Calculated properties

[PET-OMat-S (machine-learned potential)] LaVO2S (P4/mmm) (remark: not the ground state): conventional cell volume (Z = 1) = 77.31 Å³, volume per atom = 15.46 Å³
[r²SCAN] SrGdAgS3 (C2/m): volume of the conventional unit cell = 566.9 Å³, number of atoms in the cell = 24
[r²SCAN] CuBe2BS4 (Pc): volume of the conventional unit cell = 229.1 Å³, number of atoms in the cell = 16, volume per atom = 14.32 Å³
[r²SCAN] Cs2PdI6 (I4/mmm): cell volume V = 767.2 Å³, number of formula units Z = 2
[PET-MAD-S 1.6+D3(BJ) (machine-learned potential)] 1T-tin(IV) selenide (P-3m1): unit-cell volume (Z = 1) = 78.28 Å³
[r²SCAN] V2CoB2H (P4/mbm): unit-cell volume = 95.52 Å³, number of formula units Z = 2
[GGA-PBEsol] cubic SrSnO3 (Pm-3m): volume of the unit cell = 69.67 Å³, number of formula units Z = 1, volume per atom = 13.93 Å³
[MACE-MPA-0 (machine-learned potential)] Ba2LaAcO4Br2 (Amm2): volume of the conventional unit cell (20 atoms) = 517.8 Å³, volume per atom = 25.89 Å³
[GGA-PBE] rock-salt HfN (Fm-3m): cell volume = 93.23 Å³, number of atoms in the cell = 8
[PBE+D3(BJ)] WVS2Te2 (P3m1): unit cell volume = 122.5 Å³, number of atoms in the cell = 6
[r2SCAN+rVV10] BeSiAs2 (Pmc21): unit cell volume = 150.2 Å³, number of formula units Z = 2, volume per atom = 18.77 Å³
[r²SCAN] Hf4CN3 (P-3m1): conventional cell volume = 96.48 Å³, number of formula units Z = 1
[GGA-PBEsol] Sr2CdAsSb (Cmc2_1): cell volume V = 605.9 Å³, number of atoms in the cell = 20
[r²SCAN] Pd5Al3 (Cmmm): unit cell volume (Z = 2) = 229.4 Å³
[r²SCAN] Ta4RhIr3 (Pmmm): unit cell volume = 126.2 Å³, number of atoms in the cell = 8
[GGA-PBEsol] NaHgS (C2/m): volume of the unit cell = 303.6 Å³, number of formula units Z = 4
[MACE-MPA-0 (machine-learned potential)] Pt2Cu3 (R-3m): unit cell volume (hexagonal axes, 15 atoms) = 205.7 Å³
[PET-MAD-S 1.6 (machine-learned potential)] SrCa3Cu2 (P4mm): volume of the unit cell = 179.5 Å³, number of formula units Z = 1
[DFT-LDA] cubic ScPb2TaO6 (Fm-3m): unit cell volume = 518.3 Å³, number of formula units Z = 4, volume per atom = 12.96 Å³
[r²SCAN] V12P7 (P-6): unit-cell volume = 239.2 Å³, number of atoms in the cell = 19
[r2SCANh] TiPtSi (F-43m): volume of the unit cell = 200.5 Å³, number of formula units Z = 4
[r2SCAN+rVV10] YIr2Zn3 (P6/mmm): unit cell volume = 98.88 Å³, number of atoms in the cell = 6, volume per atom = 16.48 Å³
[r2SCAN+U] Y2BeNiO6 (Fm-3m): cell volume V = 376.8 Å³, number of formula units Z = 4
[r2SCAN+rVV10] C16H14K2N6O5 (C2): cell volume = 887.5 Å³, number of formula units Z = 2, volume per atom = 10.32 Å³
[optPBE-vdW] YGe2 (C2/m): unit-cell volume = 269.7 Å³, number of atoms in the cell = 12
[Stillinger-Weber (force field)] Cd3ZnSe4 (Pm): unit cell volume = 211.0 Å³, number of formula units Z = 1, volume per atom = 26.38 Å³
[PET-MAD-S 1.6 (machine-learned potential)] ordered CdS0.5Se0.5 (R-3m): cell volume (hexagonal axes) = 258.3 Å³, number of atoms in the cell = 12
[PET-OMAD-S (machine-learned potential)] wurtzite aluminium nitride: unit cell volume = 41.86 Å³, number of formula units Z = 2, volume per atom = 10.47 Å³
[GGA-PBEsol] In2GaBSb2P2 (Pmm2): volume of the unit cell (8 atoms) = 190.9 Å³, volume per atom = 23.86 Å³
[r2SCAN+rVV10] Cs2GaF5 (Pnma): unit cell volume = 568.0 Å³, number of formula units Z = 4
[r²SCAN] Bi (Fm-3m): conventional cell volume (4 atoms) = 125.2 Å³, volume per atom = 31.31 Å³
[HSEsol] La3Al4Ge2 (C2/m): unit cell volume (Z = 2) = 422.6 Å³